Simulation summary

Au(001)/MoN-ended MoN(11−20) interface by r2SCAN+rVV10 => work of separation 2.50 J/m², work of adhesion (at most twice the metal's surface energy) 2.50 J/m², spacing 2.25 Å
K2Cu3Ge5O14 [P-1] by r2SCAN+U => formation energy -1.7 eV per atom
Cu6Si [P4/mmm] by PET-OMat-S (machine-learned potential) => elastic constant C44 64.85 GPa, Poisson's ratio (Hill average) 0.394, longitudinal speed of sound in a polycrystal 4.720 km/s, transverse speed of sound in a polycrystal 1.973 km/s, elastic Debye temperature 283.9 K
FeBiO3 [R-3, No. 148], Sn substitutional on Bi (Sn_Bi), substituted fraction x = 1/8 by GGA-PBEsol => substitution energy -0.4 eV